Calculated properties

MACE-MPA-0 (machine-learned potential) predicts that V3In (P4/mmm) has a formation energy of 0.04 eV per atom. r²SCAN+DMFT at 600 K with a fixed double counting, paramagnetic gives cubic Fe3Ge (Pm-3m) (double counting: fixed, bands: r2scan, kelvin: 600) a charge gap of the paramagnetic DMFT solution of 0.0 eV, a maximum persistent local magnetic moment along one axis in the paramagnetic state (DMFT) of 1.67 μB and a largest instantaneous local magnetic moment along one axis from DMFT of 2.27 μB. r²SCAN predicts that cubic Zr3Al3C (Fd-3m) has a real dielectric function ε1(633 nm) of 8.4 and an imaginary part of the dielectric function at 633 nm of 17. r²SCAN predicts that cubic Ca2ZrFeO6 (Fm-3m) (lattice fixed to that of Ba2ZrFeO6) (remark: without LO-TO splitting) has a highest Γ-point phonon frequency of 727 cm^-1. PBEsol predicts that tetragonal Zn4SSe3 (I-42m) (remark: without LO-TO splitting) has a highest Γ-point phonon frequency of 298 cm^-1. HSE06+D3(BJ) gives orthorhombic TiNb2WSe8 (Pmm2) (remark: doubtful) a magnetic moment of 0.15 μ_B/atom. r²SCAN+rVV10, with independent particles gives hexagonal La10Si8O3 (P6/mmm) an optical constant k of the film at 193 nm of 1.97 and an optical constant n of the film at a wavelength of 193 nm of 1.44. r²SCAN predicts that tetragonal BaCu2Sn2 (I4/mmm) has a reflectance at a wavelength of 450 nm of 50 %, a reflectance at a wavelength of 550 nm of 48 %, a reflectance at a wavelength of 633 nm of 47 % and a reflectance at a wavelength of 650 nm of 47 %.